{"compound": "SrCaSnO4", "space_group": "Pmc21", "method": "MACE-MPA-0 (machine-learned potential)", "isotropic aggregate VS [km/s]": 3.216, "Debye temperature from elastic constants [K]": 439.0}
{"compound": "Ni1 P1 Sc2", "space_group": "Amm2, No. 38", "method": "DFT-PBEsol", "isotropic aggregate VS [km/s]": 3.912, "Debye temperature from elastic constants [K]": 510.6}